DFT results

## Na(O2)2 (space group P4/mbm)
r2SCAN shifted to the HSE06 gap results
theoretical E_onset − E_g: 0.06 eV
direct absorption onset at α = 10 μm⁻¹: 1.49 eV
ideal solar cell efficiency for a 0.5 μm thick absorber with direct absorption only: 30.6 %

## FeTiO3 (space group Cc)
r2SCAN+U shifted to the HSE06 gap results
theoretical E_onset − E_g: 0.09 eV
direct absorption onset at α = 10 μm⁻¹: 2.40 eV
coefficient of direct absorption for 589 nm light: 0.00 per μm
ideal solar cell efficiency for a 0.5 μm thick absorber with direct absorption only: 15.2 %

## K3InNp2S6 (space group C2/m)
r2SCAN+rVV10 shifted to the HSE06 gap results
theoretical E_onset − E_g: 0.22 eV
direct absorption onset at α = 10 μm⁻¹: 1.32 eV
ideal solar cell efficiency for a 0.5 μm thick absorber with direct absorption only: 24.8 %

## PtVS4 (space group P1)
r2SCAN+rVV10 shifted to the HSE06 gap results
theoretical E_onset − E_g: 0.03 eV
direct absorption onset at α = 10 μm⁻¹: 1.82 eV
coefficient of direct absorption for 589 nm light: 22 per μm
ideal solar cell efficiency for a 0.5 μm thick absorber with direct absorption only: 32.0 %

## NpPuO4 (space group R-3m)
r2SCAN shifted to the HSE06 gap results
theoretical E_onset − E_g: 0.57 eV
direct absorption onset at α = 10 μm⁻¹: 2.93 eV
coefficient of direct absorption for 589 nm light: 0.00 per μm
ideal solar cell efficiency for a 0.5 μm thick absorber with direct absorption only: 4.6 %

## Rb4Sm3PuS8 (space group R-3m)
r2SCAN+rVV10 shifted to the HSE06 gap results
remark: 4f levels left out
theoretical E_onset − E_g: 0.30 eV
direct absorption onset at α = 10 μm⁻¹: 4.40 eV
coefficient of direct absorption for 589 nm light: 0.00 per μm
ideal solar cell efficiency for a 0.5 μm thick absorber with direct absorption only: 8.7 %

## Ag2GeSiSe4 (space group Pmn2_1)
r2SCAN+rVV10 shifted to the HSE06 gap results
theoretical E_onset − E_g: 0.34 eV
direct absorption onset at α = 10 μm⁻¹: 2.32 eV
coefficient of direct absorption for 589 nm light: 0.00 per μm
ideal solar cell efficiency for a 0.5 μm thick absorber with direct absorption only: 14.2 %

## Ag3SbTe3 (space group R-3)
r2SCAN+rVV10 shifted to the HSE06 gap results
theoretical E_onset − E_g: 0.24 eV
direct absorption onset at α = 10 μm⁻¹: 1.22 eV
coefficient of direct absorption for 589 nm light: 80 per μm
ideal solar cell efficiency for a 0.5 μm thick absorber with direct absorption only: 24.4 %

## Rb2UTe2Se (space group C2/m)
r2SCAN+rVV10 shifted to the HSE06 gap results
theoretical E_onset − E_g: 0.03 eV
direct absorption onset at α = 10 μm⁻¹: 2.02 eV
coefficient of direct absorption for 589 nm light: 75 per μm
ideal solar cell efficiency for a 0.5 μm thick absorber with direct absorption only: 21.0 %

## Ba2AgNi3F12 (space group C2/m)
r2SCAN+U shifted to the HSE06 gap results
theoretical E_onset − E_g: 0.08 eV
direct absorption onset at α = 10 μm⁻¹: 4.80 eV
coefficient of direct absorption for 589 nm light: 1.6 per μm
ideal solar cell efficiency for a 0.5 μm thick absorber with direct absorption only: 19.2 %

## Rb2NpNb3O12 (space group R-3m)
r2SCAN shifted to the HSE06 gap results
theoretical E_onset − E_g: 0.89 eV
direct absorption onset at α = 10 μm⁻¹: 3.84 eV
coefficient of direct absorption for 589 nm light: 0.00 per μm
ideal solar cell efficiency for a 0.5 μm thick absorber with direct absorption only: 1.5 %

## Sc3AlC3 (space group Pnma)
r2SCAN shifted to the HSE06 gap results
theoretical E_onset − E_g: 0.10 eV
direct absorption onset at α = 10 μm⁻¹: 1.41 eV
coefficient of direct absorption for 589 nm light: 19 per μm
ideal solar cell efficiency for a 0.5 μm thick absorber with direct absorption only: 19.4 %

## Ca3Y3AgS8 (space group R-3m)
r2SCAN shifted to the HSE06 gap results
theoretical E_onset − E_g: 1.71 eV
direct absorption onset at α = 10 μm⁻¹: 3.36 eV
coefficient of direct absorption for 589 nm light: 0.49 per μm
ideal solar cell efficiency for a 0.5 μm thick absorber with direct absorption only: 9.9 %

## Cs2IrBrCl5 (space group I4mm)
r2SCAN+rVV10 shifted to the HSE06 gap results
theoretical E_onset − E_g: 0.09 eV
direct absorption onset at α = 10 μm⁻¹: 1.44 eV
coefficient of direct absorption for 589 nm light: 0.95 per μm
ideal solar cell efficiency for a 0.5 μm thick absorber with direct absorption only: 25.0 %

## Sn3S2Cl2 (space group C2/m)
r2SCAN+rVV10 shifted to the HSE06 gap results
theoretical E_onset − E_g: 0.65 eV
direct absorption onset at α = 10 μm⁻¹: 2.44 eV
coefficient of direct absorption for 589 nm light: 2.3 per μm
ideal solar cell efficiency for a 0.5 μm thick absorber with direct absorption only: 15.2 %

## Zn3AsAt3 (space group Pm)
r2SCAN shifted to the HSE06 gap + spin-orbit coupling results
theoretical E_onset − E_g: 0.07 eV
direct absorption onset at α = 10 μm⁻¹: 2.67 eV
coefficient of direct absorption for 589 nm light: 5.1 per μm
ideal solar cell efficiency for a 0.5 μm thick absorber with direct absorption only: 29.4 %

## SrAuScS3 (space group Pnma)
r2SCAN shifted to the HSE06 gap results
theoretical E_onset − E_g: 0.04 eV
direct absorption onset at α = 10 μm⁻¹: 2.65 eV
coefficient of direct absorption for 589 nm light: 7.3 per μm
ideal solar cell efficiency for a 0.5 μm thick absorber with direct absorption only: 17.4 %

## CaAgBiS3 (space group P2_1/m)
r2SCAN shifted to the HSE06 gap results
theoretical E_onset − E_g: 0.54 eV
direct absorption onset at α = 10 μm⁻¹: 3.06 eV
coefficient of direct absorption for 589 nm light: 0.15 per μm
ideal solar cell efficiency for a 0.5 μm thick absorber with direct absorption only: 12.0 %

## In2VF6 (space group P2_1/c)
r2SCAN+U shifted to the HSE06 gap results
theoretical E_onset − E_g: 0.11 eV
direct absorption onset at α = 10 μm⁻¹: 1.08 eV
coefficient of direct absorption for 589 nm light: 0.00 per μm
ideal solar cell efficiency for a 0.5 μm thick absorber with direct absorption only: 20.6 %

## EuYbH2I2 (space group P4mm)
r2SCAN+rVV10 shifted to the HSE06 gap results
theoretical E_onset − E_g: 0.59 eV
direct absorption onset at α = 10 μm⁻¹: 3.19 eV
coefficient of direct absorption for 589 nm light: 0.00 per μm
ideal solar cell efficiency for a 0.5 μm thick absorber with direct absorption only: 9.6 %

## La3CuCo2O9 (space group P-3c1)
r2SCAN+U shifted to the HSE06 gap results
theoretical E_onset − E_g: 0.17 eV
direct absorption onset at α = 10 μm⁻¹: 1.42 eV
coefficient of direct absorption for 589 nm light: 61 per μm
ideal solar cell efficiency for a 0.5 μm thick absorber with direct absorption only: 28.1 %

## CuHgPtO4 (space group Imma)
r2SCAN shifted to the HSE06 gap results
theoretical E_onset − E_g: 0.51 eV
direct absorption onset at α = 10 μm⁻¹: 2.61 eV
coefficient of direct absorption for 589 nm light: 0.021 per μm
ideal solar cell efficiency for a 0.5 μm thick absorber with direct absorption only: 12.1 %

## PbCuSF (space group P4/nmm)
r2SCAN shifted to the HSE06 gap results
theoretical E_onset − E_g: 0.40 eV
direct absorption onset at α = 10 μm⁻¹: 2.50 eV
coefficient of direct absorption for 589 nm light: 0.00 per μm
ideal solar cell efficiency for a 0.5 μm thick absorber with direct absorption only: 13.2 %

## YAsTe (space group Pnma)
r2SCAN+rVV10 shifted to the HSE06 gap results
theoretical E_onset − E_g: 0.06 eV
coefficient of direct absorption for 589 nm light: 31 per μm
ideal solar cell efficiency for a 0.5 μm thick absorber with direct absorption only: 17.1 %

## Rb2BaU2S7 (space group I4/mmm)
r2SCAN+rVV10 shifted to the HSE06 gap results
theoretical E_onset − E_g: 0.23 eV
direct absorption onset at α = 10 μm⁻¹: 2.43 eV
coefficient of direct absorption for 589 nm light: 0.61 per μm
ideal solar cell efficiency for a 0.5 μm thick absorber with direct absorption only: 17.7 %

## Ag2PbMnF8 (space group P2/m)
r2SCAN+U shifted to the HSE06 gap results
theoretical E_onset − E_g: 0.12 eV
direct absorption onset at α = 10 μm⁻¹: 2.61 eV
coefficient of direct absorption for 589 nm light: 0.00 per μm
ideal solar cell efficiency for a 0.5 μm thick absorber with direct absorption only: 14.2 %

## Na2Ca3CeSe6 (space group C2/m)
r2SCAN+rVV10 shifted to the HSE06 gap results
theoretical E_onset − E_g: 0.30 eV
direct absorption onset at α = 10 μm⁻¹: 2.42 eV
coefficient of direct absorption for 589 nm light: 0.23 per μm
ideal solar cell efficiency for a 0.5 μm thick absorber with direct absorption only: 16.2 %

## Pb2PaMoO6 (space group C2/m)
r2SCAN+U shifted to the HSE06 gap results
theoretical E_onset − E_g: 0.96 eV
direct absorption onset at α = 10 μm⁻¹: 3.06 eV
coefficient of direct absorption for 589 nm light: 1.9 per μm
ideal solar cell efficiency for a 0.5 μm thick absorber with direct absorption only: 11.7 %

## AgVCl6 (space group R-3)
r2SCAN shifted to the HSE06 gap results
theoretical E_onset − E_g: 0.03 eV
direct absorption onset at α = 10 μm⁻¹: 1.36 eV
coefficient of direct absorption for 589 nm light: 27 per μm
ideal solar cell efficiency for a 0.5 μm thick absorber with direct absorption only: 32.1 %

## La4N2TeSe2 (space group C2/m)
r2SCAN+rVV10 shifted to the HSE06 gap results
theoretical E_onset − E_g: 0.31 eV
direct absorption onset at α = 10 μm⁻¹: 3.30 eV
coefficient of direct absorption for 589 nm light: 4.3 per μm
ideal solar cell efficiency for a 0.5 μm thick absorber with direct absorption only: 20.6 %

## Ca5TaN5 (space group Pbcm)
r2SCAN shifted to the HSE06 gap results
theoretical E_onset − E_g: 0.31 eV
direct absorption onset at α = 10 μm⁻¹: 3.43 eV
coefficient of direct absorption for 589 nm light: 0.00 per μm
ideal solar cell efficiency for a 0.5 μm thick absorber with direct absorption only: 7.0 %

## KAuSe5 (space group Ibam)
r2SCAN+rVV10 shifted to the HSE06 gap results
theoretical E_onset − E_g: 0.13 eV
direct absorption onset at α = 10 μm⁻¹: 2.30 eV
coefficient of direct absorption for 589 nm light: 5.0 per μm
ideal solar cell efficiency for a 0.5 μm thick absorber with direct absorption only: 23.3 %